DFT results

Within PBE+D3(BJ), 21R-zinc sulfide (R3m) is found to have a unit cell volume (hexagonal axes, 42 atoms) of 833.0 Å³ and a volume per atom of 19.83 Å³. bcc Fe (Im-3m) was studied in PBEsol, where its unit cell volume equals 21.66 Å³ and its number of atoms in the cell equals 2.